First-principles data

* LaPd8Bi2 (Immm): r²SCAN mean Bader charge on lanthanum atoms 1.62 e, mean Bader charge on palladium atoms -0.33 e, mean Bader charge on bismuth atoms 0.52 e
* CrMnPd₁₄ (P4/mmm, No. 123): r²SCAN mean Bader charge on chromium atoms 1.05 e, mean Bader charge on manganese atoms 0.98 e, mean Bader charge on palladium atoms -0.15 e
* ZrSb(PO4)3 (R3c): r²SCAN mean Bader charge on zirconium atoms 2.84 e, mean Bader charge on antimony atoms 3.31 e, mean Bader charge on phosphorus atoms 3.92 e, mean Bader charge on oxygen atoms -1.49 e
* Y₃Ag₄Al₄ (Immm, No. 71): r²SCAN mean Bader charge on yttrium atoms 1.62 e, mean Bader charge on silver atoms -1.40 e, mean Bader charge on aluminum atoms 0.19 e